As2 Ca1 La1 Pd2 (space group No. 164); r²SCAN-L; atomic volume: 22.0 Å³/atom
Ga3Al2P4Sb (space group Imm2); GGA-PBEsol; formation energy: -0.36 eV per atom
β-LiAsSe$_2$, V$_\text{Se}$ defect, 4a site, fractional coordinates 0.01, 0.26, 0.52, growth limit where the defect forms most readily; r²SCAN with HSE06 band edges (remark: further charges may be stable); E$_{form}$ (E$_F$ at midgap): 0.96 eV
tetragonal lanthanum oxyfluoride (100)/cubic strontium titanate (110) junction, fit 3; r²SCAN+rVV10; interface separation energy: 1.03 J/m2; shortest interatomic distance across the interface: 2.40 angstrom; interface dipole (ID): -1.16 eV
Cd1 K4 O8 Pd3 (space group No. 12); r²SCAN shifted to the HSE06 gap; refractive index n (λ → ∞): 2.37; high-frequency relative permittivity: 5.62; n at 589 nm: 2.61; optical anisotropy Δn in the long-wavelength limit: 0.472; birefringence (λ = 589 nm): 0.769; direct absorption edge (α = 1 μm⁻¹): 2.43 eV
Rb2AgAuTe2 (space group P-6m2); MACE-MPA-0 (machine-learned potential); atomic volume: 35.8 Å³/atom
LaY(AsO4)2 (space group I-4); r²SCAN; principal EFG component V$_{zz}$ at the La site: -4.90 ×10²¹ V/m²; lanthanum electric field gradient (EFG) asymmetry parameter: 0.00; La quadrupolar coupling magnitude: 24.4 MHz; highest-frequency La NQR line: 5.23 MHz; principal EFG component V$_{zz}$ at the Y site: -0.38 ×10²¹ V/m²; yttrium electric field gradient (EFG) asymmetry parameter: 0.00
Cu2HgSiTeS3 (space group Cm); r²SCAN + SOC (remark: The undoped crystal's own electrons and holes change the coefficient by 10 μV/K or more up to 10¹⁸ per cm³ at 600 K and up to 10¹⁹ at 900 K, and the second set's often at heavier doping and lower temperature too. Those values, of which some even have their sign reversed, hang on the gap, and on giving electrons and holes the same relaxation time. r2SCAN usually makes a gap too narrow. HSE06 gives these bands a gap of 1.21 eV); 300 K intrinsic carrier concentration: 6.5e+14 cm^-3; 600 K intrinsic carrier concentration: 3.8e+17 cm^-3; 900 K intrinsic carrier concentration: 4.5e+18 cm^-3
Gd2MgCrO6 (space group P-1); r²SCAN+U; effective mass of electrons: 3.40 m₀
In1 Zn1 Zr6 (space group No. 200); r²SCAN; nearest-neighbour spacing d(Zr–Zr): 2.74 angstrom; shortest Zr–Zn distance: 3.10 angstrom; shortest Zr–In distance: 3.12 angstrom
InAlP2 (space group P-4m2), +1.5% biaxial strain in the (110) plane, other dimensions held; DD-RSH-CAM; calculated minimum direct energy gap: 2.214 eV; vs expt.: Al0.5In0.5P (alloy, F-43m): smallest direct gap = 2.61 eV (film, 6e+17 carriers per cm³, p-type cladding layer in laser structure, photoreflectance)
Ge5 La2 Ni3 (space group No. 72); r²SCAN; CIELAB lightness: 76; color coordinate a*: 0.00; CIELAB b*: 3; C* (CIELAB color): 3
Hg1 Se1 Sn1 (space group No. 63); r²SCAN+rVV10; worst-axis ρ$_{0λ}$: 304 ×10⁻¹⁶ Ω m²
Cd1 S3 Te1 Zn3 (space group No. 156), at 0.5 gigapascals; GLLB-SC; calculated minimum direct energy gap: 0.777 eV
Cu1 P2 (space group No. 33); r²SCAN; copper 3d occupation number per atom: 9.6; centre of gravity of the occupied Cu 3d states with respect to the Fermi energy: -3.32 eV; phosphorus 3p occupation number per atom: 3.6; centre of gravity of the occupied P 3p states with respect to the Fermi energy: -4.20 eV
B2 Np1 O6 (space group No. 5); r²SCAN+rVV10; compression modulus: 54 GPa
BaPdBi3 (space group Pmn21); r²SCAN+rVV10; shortest Pd–Bi distance: 2.71 angstrom; shortest Ba–Pd distance: 3.41 angstrom
Cl5 Cs1 Sn1 Zn1 (space group No. 15); r²SCAN+rVV10; formation energy: -1.56 eV per atom
La1 Mg1 Na1 O6 W1 (space group No. 12), holes; r²SCAN + SOC; peak relaxation-time-normalized power factor at 300 K: 14 ×10¹⁰ W/(m K² s); peak relaxation-time-normalized power factor at 600 K: 18 ×10¹⁰ W/(m K² s); peak relaxation-time-normalized power factor at 900 K: 22 ×10¹⁰ W/(m K² s)
3C-Ag (110) deposited on orthorhombic antimony selenide (100); r²SCAN+rVV10 with HSE06 band edges (remark: this method failed a lab check: a barrier's change between two metals on one substrate); n-SBH: 0.22 eV; p-SBH: 1.12 eV
Cs2 Li1 Sb2 Sc1 (space group No. 72); r²SCAN+rVV10; effective mass of electrons: 1.50 m₀
La2MgSiO6 (space group R-3); GGA-PBEsol; crystallographic density D$_x$: 6.47 g cm⁻³; energy relative to competing phases: 10 meV atom⁻¹
P-6m2 MoP(0001) on P-4m2 Si3Ge(110) [diamond structure (100)]; r²SCAN+rVV10 (remark: this method failed a lab check: work of separation); interface separation energy: 4.03 J/m2
As6 Ga1 In5 (space group No. 21); r²SCAN+D3(BJ); calculated minimum direct energy gap: 0.247 eV
Al1 Ga4 In1 N4 P1 Sb1 (space group No. 8); PET-OMat-S (machine-learned potential); isotropic shear modulus μ (Hill approximation): 57.63 GPa; VRH-averaged elastic modulus E: 145.7 GPa; maximum zone-centre phonon frequency ω$_{max}$ of the modelled cell: 571.8 cm^-1; VRH Poisson's ratio: 0.264; longitudinal sound speed in the polycrystalline material: 5.708 km s⁻¹; shear sound speed (polycrystalline): 3.232 km s⁻¹
Cd1 Ge1 P2 (space group No. 33); r²SCAN; modulus of rigidity: 39 GPa; modulus of elasticity: 99 GPa
Mn1 O4 U1 (space group No. 74); r²SCAN; highest spin magnetic moment among all atomic sites: 4.381 μ_B
Hg1 Mg1 Te4 Zn2 (space group No. 160); MACE-MPA-0+D3(BJ) (machine-learned potential); isotropic shear modulus μ (Hill approximation): 15.07 GPa; VRH-averaged elastic modulus E: 40.75 GPa; C$_{11}$: 71.18 GPa; C$_{12}$: 36.01 GPa; C$_{13}$: 29.78 GPa; C$_{33}$: 79.24 GPa
O8 P2 Pb1 Ti1 (space group No. 15); r²SCAN; dE_g/dP: -12.7 meV/GPa; calculated band gap volume deformation potential: 0.72 eV; calculated hydrostatic deformation potential of the lowest direct gap (dE/d ln V): 0.50 eV; bulk modulus (K): 57.1 GPa
C$_{14}$H$_{20}$CoSi$_2$ (space group No. 4); HSE; calculated bandgap: 2.33 eV
Ag2 Ga1 Sn1 Sr1 (space group No. 107); r²SCAN; unscreened Drude ħω_p: 5.50 eV; minimum unscreened plasma energy over polarizations: 4.88 eV; lowest bulk plasmon energy: 10.75 eV; localized surface plasmon resonance quality factor −ε$_1$/ε$_2$ at 633 nm: 0.21; solar absorptance of an opaque sample: 40 %; light transmittance τ$_v$ of a 10 nm layer: 40 %
Ba3 O9 Sn2 V1 (space group No. 12); r²SCAN+U; principal EFG component V$_{zz}$ at the Sn site: 2.91 ×10²¹ V/m²; tin electric field gradient (EFG) asymmetry parameter: 0.02; principal EFG component V$_{zz}$ at the V site: 4.90 ×10²¹ V/m²; vanadium electric field gradient (EFG) asymmetry parameter: 0.03; V quadrupolar coupling magnitude: 6.16 MHz; highest-frequency V NQR line: 1.32 MHz